At the EAM (force field) level, Al2Fe7 in P-3m1 ((0001) biaxial strain, ε = +1.2%) shows an elastic strain energy of 3.389 meV/atom and a mean in-plane stress σ_∥ (positive = tensile) of 3.556 GPa.

According to DFT-r2SCAN, PtCo8Zr3 in R3m has an average Bader charge of Zr of 1.53 e, an average Bader charge of Co of -0.43 e and an average Bader charge of Pt of -1.17 e.

According to DFT-PBEsol, Tl3AsS3 in R3m ((0001) biaxial strain, ε = +0.8%) has an out-of-plane strain normal to (0001) of -0.901 %.

At the DFT-r2SCAN level, MoIn6O12 in R-3 shows an enthalpy of formation of -1.91 eV per atom.

According to DFT-r2SCAN, glassy Si0.91B0.09OxNy (N/(N+O) = 0.24) (remark: a learned potential made the glass) has a total dielectric constant (electronic + ionic) of 4.730.

According to r²SCAN+rVV10, TlAuO2 in R-3m has a mass density of 11.19 g/cm^3, an energy relative to the most stable decomposition products of 59 meV/atom, a cohesive energy (E_coh) of 3.49 eV per atom and a total density of states (TDOS) at E_F of 0.30 per eV per atom.

According to rev-vdW-DF2, ordered Ga0.5Al0.5Te0.5S0.5 in P3m1 (remark: doubtful) has a hole conductivity effective mass (directional harmonic mean) of 0.251 m0.

According to TPSS, ordered In0.5Al0.5Sb in P6_3mc (remark: doubtful: it includes the strain energy of another functional's geometry) has an enthalpy of formation of 0.09 eV per atom.